Computed values

Al in place of Si at the interface of GaP on Si(001), 1.69×10¹⁴ per cm² / r2SCAN / ΔE_seg (bulk Si → interface) -1.04 eV
C in place of Si at the interface of C54-TiSi2(311) on Si(111), 1.3×10¹⁴ per cm² / HSE06 (remark: another sort of site lies lower; the contact is strongly strained; a lone dopant may differ; an idealized interface; the same calculation in r2SCAN failed its lab check) / ΔE_seg (bulk Si → interface) -0.83 eV / segregation energy from bulk C54-TiSi2 -2.37 eV / dopant partitioning energy, C54-TiSi2 relative to Si 1.53 eV
Sb_Si substitutional impurity at the TiN(001)∥Si(001) interface, 1.35×10¹⁴ per cm² / HSE06 (remark: a nearly equal site gives another shift; the reference site may not be converged; a lone dopant may differ; an idealized interface; the same calculation in r2SCAN failed its lab check) / ΔE_seg (bulk Si → interface) -1.31 eV
Sb_Ge at the GaAs/Ge(110) heterointerface, 1.46×10¹⁴ per cm² / HSE06 / ΔE_seg (bulk Ge → interface) -0.04 eV
O_As substitutional defect at the interface between Au(001) and GaAs(001), 1.56×10¹⁴ per cm² / r2SCAN (remark: an idealized interface; this method failed its lab check on Si and Ge) / dopant energy at the interface relative to that in bulk GaAs -1.10 eV / dopant-induced shift of the electron Schottky barrier -0.25 eV